Q: What does GW (G0W0 from PBE) give for rhombohedral zinc silicon nitride [No. 160] (biaxial ε<sub>∥</sub> = +1.5%, (0001) plane)?
A: The theoretical band gap is 1.7 eV.

Task: estimate the PBE result for monoclinic Al<sub>5</sub>PAs<sub>2</sub>Sb<sub>2</sub> [No. 8].
Answer: lowest zone-center optical phonon frequency (negative if imaginary) 60.96 cm⁻¹

Q: What does r²SCAN+rVV10 give for trigonal ThLaN<sub>2</sub>Br [No. 156]?
A: The E<sub>form</sub> is -2.1 eV/atom.

Task: estimate the r²SCAN+rVV10 result for Y2Ga3Ge3 [Amm2].
Answer: D<sub>calc</sub> 6.07 g/cm³, energy above the convex hull of competing phases 183 meV atom⁻¹, cohesive energy per atom 4.15 eV/atom and total density of states (TDOS) at E<sub>F</sub> 0.40 per eV per atom

Q: What does PBE give for Co4Hf4Si7 [I4/mmm] (+3% biaxial strain in the (001) plane, other dimensions held)?
A: The N(E) within ~0.4 eV of E<sub>F</sub> is 0.494 states/eV per atom, the total energy per atom referenced to zero strain is 33.67 meV atom⁻¹ and the direction-averaged in-plane stress σ<sub>ip</sub> (positive for tension) is 12.21 GPa.

Task: estimate the r2SCAN result for cubic AlPt<sub>2</sub>Sc [No. 225].
Answer: bulk modulus B<sub>0</sub> 169 GPa

Q: What does PBEsol give for AlPO4 [I-4] (at 4 GPa)?
A: The theoretical lowest direct band-gap energy E<sub>dir</sub> is 6.209 eV.

Task: estimate the Boltzmann transport at a constant relaxation time (r²SCAN's bands fitted to HSE06's, with spin-orbit coupling) result for tetragonal CuNaH<sub>2</sub> [No. 122] (temperature: 600, bands: hse06, doping: 21).
Answer: Seebeck coefficient at 600 K and a hole concentration of 10²¹ cm⁻³ in the constant relaxation time approximation 78 μV/K, hole transport effective mass at 600 K and a carrier density of 10²¹ cm⁻³ 1.05 m_e, p-type Fermi surface complexity factor N<sub>v</sub>*K* (10²¹ cm⁻³, 600 K) 1.5, maximum p-type power factor at 600 K (τ = 10 fs) 14.6 μW/(cm K²), best-axis power factor S²σ at optimal hole doping at 600 K for a relaxation time of 10 fs 16.5 μW/(cm K²) and p-type PF_best/PF_worst at 600 K and the optimal doping for the best axis 1.4

Task: estimate the PBE+D3(BJ) result for an atomically thin sheet of monoclinic ordered GaTe<sub>0.5</sub>Se<sub>0.5</sub> [No. 8] (2L).
Answer: cleaving energy 0.3 J/m2

Task: estimate the PBEsol result for rhombohedral LAO [No. 167].
Answer: lowest zone-center optical phonon frequency (negative if imaginary) 25.47 cm⁻¹

Task: estimate the r2SCAN result for Mg3In [Fm-3m].
Answer: total magnetic moment per atom 0.0 Bohr magnetons per atom

Q: What does r2SCAN give for trigonal Cu<sub>2</sub>CaS<sub>2</sub> [No. 164]?
A: The D<sub>calc</sub> is 4.50 g/cm³, the energy above the convex hull of competing phases is 17 meV atom⁻¹ and the cohesive energy per atom is 4.26 eV/atom.